crystal, space group, system, method, remark, result, measured
Cs2ScInI6, No. 225, -, r²SCAN+rVV10, -, formation enthalpy -1.39 eV per atom, -
Ag2TeSeS2, No. 9, -, HSEsol, -, computed min. direct gap 1.82 eV; computed Eg^SOC 1.77 eV; density 5.73 g/cm^3; energy relative to competing phases 3 meV per atom, -
SmBiO2S, No. 156, -, r2SCAN, 4f moments left out, magnetization M 0.00 μ_B/atom, -
SrLaNb2O6, Fm-3m, -, r2SCAN, -, formation enthalpy -3.04 eV per atom, -
Na11Ni4Te3O19, No. 1, -, r²SCAN+U, the magnetic order is undecided, site magnetic moment (max.) 1.69 Bohr magnetons; saturation magnetization 0.03 T; energetic preference for ferromagnetism over the lowest-lying alternative ordering -2 meV per magnetic atom, -
CsGaTe2, No. 15, -, PBE, -, density 4.34 g/cm^3; energy relative to competing phases 14 meV per atom; cohesive energy 2.78 eV per atom, -
suredaite (PbSnS3), -, -, r²SCAN+rVV10, -, magnetization M 0.00 μ_B/atom, -
HfGe, No. 63, -, r2SCAN, -, density 11.50 g/cm^3; energy relative to competing phases 22 meV per atom; density of states at the Fermi level 0.31 per eV per atom, -
Ag2CaCdI6, No. 148, temperature: 300, "PET-OMAD, anharmonic (SCPH) (on a structure that the potential relaxed and DFT didn't)", -, "static ω_min in the supercell (SCPH, ML potential, T = 300 K) 15 cm⁻¹; SCPH static frequency of the lowest cell-doubling phonon at 300 K with an MLIP 20 cm⁻¹; static-limit frequency of the softest q = 0 optical phonon (if polar) at 300 K from SCPH with a machine-learned force field 30 cm⁻¹; SCPH anharmonicity score at 300 K computed with a machine-learned interatomic potential 0.46; F_vib(300 K, SCPH, MLIP) -87.5 meV per atom; onset temperature of phonon stability (SCPH, ML potential) 0.0 K", -
LiReO4, No. 88, -, r2SCAN, -, ε_inf 3.05; lowest optical phonon frequency 66 cm⁻¹; highest zone-centre phonon wavenumber with the longitudinal-optical (LO) correction 992 cm⁻¹; in-phase vibration frequency of Li and its periodic replicas 220 cm⁻¹, -
scheelite-type PbWO4, No. 88, -, PET-OMAD-S (machine-learned potential), -, bulk modulus 70 GPa, bulk modulus 67 GPa
L21 TiNi2Sn, -, at 4 GPa, LDA (VWN)+SOC, -, density of states within about 0.2 eV of the Fermi energy 0.637 states/eV per atom; Fermi velocity averaged over the Fermi surface 3.149 10⁵ m/s, -